Calculated properties

CuEuO6Te (No. 163), at a temperature of 600 K by r²SCAN => lattice thermal conductivity 4.6 W/(m K), isotopically pure lattice thermal conductivity 4.6 W/(m K), lattice thermal conductivity in 100 nm grains 3.6 W/(m K), lattice thermal diffusivity 1.5 mm²/s, isochoric heat capacity 3.04 MJ/(m³ K), heat capacity weighted anharmonic linewidth percent of frequency 2.2
potassium magnesium hydride (No. 221), at a temperature of 300 K by r²SCAN => lattice thermal conductivity 13 W/(m K), isotopically pure lattice thermal conductivity 15 W/(m K), lattice thermal conductivity in 100 nm grains 7.9 W/(m K), lattice thermal diffusivity 7.3 mm²/s, isochoric heat capacity 1.83 MJ/(m³ K), heat capacity weighted anharmonic linewidth percent of frequency 2.3
AuCoS2 (No. 166), at a temperature of 600 K by r²SCAN => lattice thermal conductivity (a) 15 W/(m K), lattice thermal conductivity (b) 15 W/(m K), lattice thermal conductivity (c) 11 W/(m K)
cubic antiperovskite Ca3NSb, at a temperature of 300 K by r²SCAN => lattice thermal conductivity 6.6 W/(m K), isotopically pure lattice thermal conductivity 6.7 W/(m K), lattice thermal conductivity in 100 nm grains 4.9 W/(m K), lattice thermal diffusivity 4.0 mm²/s, isochoric heat capacity 1.65 MJ/(m³ K), heat capacity weighted anharmonic linewidth percent of frequency 1.7
CsSr2Cl5 (Immm), at 300 K by r²SCAN+rVV10 => lattice thermal conductivity (a) 1.0 W/(m K), lattice thermal conductivity (b) 1.2 W/(m K), lattice thermal conductivity (c) 0.88 W/(m K)
HoK3O8P2 (No. 11), at a temperature of 600 K by r²SCAN => lattice thermal conductivity 0.92 W/(m K), isotopically pure lattice thermal conductivity 0.92 W/(m K), lattice thermal conductivity in 100 nm grains 0.88 W/(m K), lattice thermal diffusivity 0.34 mm²/s, isochoric heat capacity 2.69 MJ/(m³ K)
Ba3Ge6N4O9 (No. 143), at a temperature of 600 K by r²SCAN => lattice thermal conductivity 1.1 W/(m K), isotopically pure lattice thermal conductivity 1.1 W/(m K), lattice thermal conductivity in 100 nm grains 0.98 W/(m K), lattice thermal diffusivity 0.44 mm²/s, isochoric heat capacity 2.41 MJ/(m³ K), heat capacity weighted anharmonic linewidth percent of frequency 6.1
Ag2Cu2O3 (No. 141), at a temperature of 300 K by r²SCAN => lattice thermal conductivity 5.5 W/(m K), isotopically pure lattice thermal conductivity 5.5 W/(m K), lattice thermal conductivity in 100 nm grains 4.5 W/(m K), lattice thermal diffusivity 2.1 mm²/s, isochoric heat capacity 2.60 MJ/(m³ K), heat capacity weighted anharmonic linewidth percent of frequency 2.2